DFT results

Ag1 Br4 Cu2 Tl1 (I222, #23) was studied in r2SCAN with spin–orbit coupling, where its band gap Eg including spin-orbit coupling (r2SCAN) equals 2.00 eV.
Cr on Ga2AsP(110) was studied in DFT (r2SCAN), where its interface energy per unit area equals 1.58 J/m^2.
C6H16CdN2O11 (C2/c) was studied in r2SCAN+rVV10, where its number of electrons in occupied 2p states per C atom equals 2.2, its VBM-referenced center of mass of the occupied C 2p partial DOS equals -5.35 eV, its number of electrons in occupied 2p states per O atom equals 4.9 and its VBM-referenced center of mass of the occupied O 2p partial DOS equals -3.21 eV.
Y substituting for Ca (YCa) in Ca1 Ga3 La1 S7 (P2_1, #4) was studied in r2SCAN with HSE06 band edges, where its ε(-/+) − Ev equals 2.72 eV and its Ec − ε(-/+) equals 0.61 eV.